First-principles data

MgIrAs (space group P-62m) | DFT (r2SCAN) | Ir 5d partial density of states at the Fermi level per eV per Ir atom: 0.32 | As 4s partial density of states at the Fermi level per eV per As atom: 0.030 | As 4p partial density of states at the Fermi level per eV per As atom: 0.22
AgAs4Cu3La2 (space group P-4m2) | DFT (r2SCAN) | La 5d partial density of states at the Fermi level per eV per La atom: 0.11 | La 4f partial density of states at the Fermi level per eV per La atom: 0.071 | Cu 3d partial density of states at the Fermi level per eV per Cu atom: 0.053 | Ag 4d partial density of states at the Fermi level per eV per Ag atom: 0.009 | As 4s partial density of states at the Fermi level per eV per As atom: 0.014 | As 4p partial density of states at the Fermi level per eV per As atom: 0.16